Calculated properties

Crystal	Symmetry	Method	Result
NiMn3Cr2(PO4)6	P1, No. 1	r2SCAN+U	elastic stiffness C45 -3.8 GPa; elastic stiffness C46 11.7 GPa; elastic stiffness C56 6.9 GPa
ScMn2GeC	Cmcm, No. 63	r2SCAN	elastic stiffness C11 144 GPa; elastic stiffness C12 80.3 GPa; elastic stiffness C13 79.7 GPa; elastic stiffness C22 136 GPa; elastic stiffness C23 61.4 GPa; elastic stiffness C33 273 GPa
Y2Ni2Ag	Cmmm	r2SCAN	elastic stiffness C11 111 GPa; elastic stiffness C12 67.7 GPa; elastic stiffness C13 69.7 GPa; elastic stiffness C22 136 GPa; elastic stiffness C23 58.1 GPa; elastic stiffness C33 110 GPa
MgCo2SbO6	R3, No. 146	r2SCAN+U	elastic stiffness C11 332 GPa; elastic stiffness C12 131 GPa; elastic stiffness C13 105 GPa; elastic stiffness C33 262 GPa; elastic stiffness C44 69.5 GPa; elastic stiffness C14 7.7 GPa